{"formula": "BaSrAsBr", "sg": "R3m", "xc": "r2SCAN with spin–orbit coupling", "valence spin splitting [meV]": 0.00, "conduction spin splitting [meV]": 0.00}
{"formula": "Ca2Bi10O17", "sg": "P1", "xc": "r2SCAN with spin–orbit coupling", "valence spin splitting [meV]": 11, "valence spin splitting coefficient α [eV Å]": 0.13, "conduction spin splitting [meV]": 120, "conduction spin splitting coefficient α [eV Å]": 0.56}